Sc4Ag3Ga [P4/mmm] by r2SCAN => shear modulus of elasticity 39 GPa, E-modulus 103 GPa